cubic AlLaO$_{3}$ (No. 221) by MACE-MPA-0 (machine-learned potential) → volume of the conventional unit cell 55.51 Å³, number of formula units Z 1
Li$_{2}$MgSb$_{2}$O$_{7}$ (No. 139) by DFT (PBE) → volume of the conventional unit cell (Z = 2) 284.0 Å³
InGa$_{5}$P$_{3}$As$_{3}$ (No. 157) by DFT (r2SCAN) → unit cell volume (12 atoms) 267.9 Å³, volume per atom 22.32 Å³
MgCdAl$_{4}$O$_{8}$ (No. 216) by DFT (PBE) → unit cell volume 578.6 Å³, number of atoms in the cell 56, volume per atom 10.33 Å³
NaMgP (P63/mmc) by DFT (r2SCAN) → volume of the conventional unit cell 126.6 Å³, number of formula units Z 2
Li$_{3}$AcBi$_{2}$ (No. 164) by hybrid DFT (HSE06) → cell volume 153.8 Å³, number of formula units Z 1
Ca$_{4}$SnP (No. 123) by DFT (LDA) → volume of the unit cell 173.5 Å³, number of atoms in the cell 6
La$_{3}$Ag$_{4}$Si$_{4}$ (No. 71) by DFT (r2SCAN) → volume of the unit cell (Z = 2) 483.3 Å³
Cu2SeSO8 (No. 38) by MACE-MPA-0 (machine-learned potential) → cell volume (Z = 2) 299.6 Å³
RbTe$_{2}$Se$_{6}$ (No. 166) by rev-vdW-DF2 → cell volume (hexagonal axes, Z = 6) 1924 Å³
Cu$_{2}$CoAlS$_{4}$ (No. 115) by DFT (r2SCAN) → conventional cell volume (Z = 1) 143.2 Å³
Ca$_{2}$Pd$_{2}$In (No. 15) by DFT (r2SCAN) → cell volume V (Z = 4) 460.8 Å³
Ti$_{2}$CuAg$_{3}$ (No. 187) by EAM (force field) → unit cell volume (Z = 1) 102.0 Å³, volume per atom 16.99 Å³
BaSnCl$_{4}$ (No. 123) by PET-MAD-S 1.6 (machine-learned potential) → unit cell volume 179.9 Å³, number of formula units Z 1, volume per atom 29.98 Å³
Ca$_{2}$ScTaO$_{6}$ (No. 146) by DFT (r2SCAN) → unit cell volume (hexagonal axes, 30 atoms) 373.5 Å³
SbMnSe5 (P21/m) by r2SCAN+rVV10 → unit cell volume 346.6 Å³, number of atoms in the cell 14
Rh$_{2}$ZnPtBi$_{8}$ (No. 139) by PET-OMat-S (machine-learned potential) → volume of the conventional unit cell 642.2 Å³, number of atoms in the cell 24
Sn$_{2}$SiHfO$_{8}$ (No. 47) by DFT (PBEsol) → volume of the conventional unit cell 135.4 Å³, number of formula units Z 1
EuHCl (europium hydride chloride) (No. 129) by DFT (r2SCAN) → unit cell volume (6 atoms) 111.6 Å³
Mg$_{2}$Y$_{3}$In (No. 123) by PET-OMAD-S (machine-learned potential) → cell volume V (6 atoms) 156.9 Å³, volume per atom 26.14 Å³
scheelite-type holmium orthovanadate by DFT (r2SCAN) → cell volume V (24 atoms) 278.4 Å³
Sr2CdN2 (I4/mmm) by r2SCAN+rVV10 → unit-cell volume (10 atoms) 200.5 Å³
MnCoNi6 (P4/mmm) by DFT (PBE) → unit cell volume 89.36 Å³, number of formula units Z 1
Mn5Si3-type Zr$_{5}$Si$_{3}$ (No. 193) by MS2 → cell volume (16 atoms) 305.6 Å³
LiPd$_{4}$InSi (No. 123) by DFT (PBEsol) → volume of the conventional unit cell (7 atoms) 105.9 Å³
C$_{6}$H$_{16}$BrN (No. 4) by r2SCAN+rVV10 → unit cell volume 420.5 Å³, number of atoms in the cell 48
Y$_{2}$SiO$_{5}$ (YSO) (No. 63) by DFT (PBE) → cell volume (Z = 4) 433.5 Å³
Hf$_{2}$WPd (No. 65) by PET-MAD-S 1.6 (machine-learned potential) → unit cell volume (Z = 2) 145.0 Å³, volume per atom 18.12 Å³
Ca$_{2}$Y$_{3}$Si$_{3}$O$_{13}$ (No. 176) by DFT (r2SCAN) → cell volume V 522.9 Å³, number of formula units Z 2
LiAlH$_{4}$ (lithium aluminium hydride) (No. 62) by DFT (r2SCAN) → conventional cell volume (24 atoms) 227.0 Å³, volume per atom 9.460 Å³
Ba$_{3}$ZnP$_{2}$Te (No. 123) by MACE-MPA-0 (machine-learned potential) → unit cell volume (Z = 1) 258.8 Å³
Cd$_{6}$S$_{2}$TeSe$_{3}$ (No. 8) by DFT (r2SCAN) → volume of the unit cell (24 atoms) 687.5 Å³, volume per atom 28.65 Å³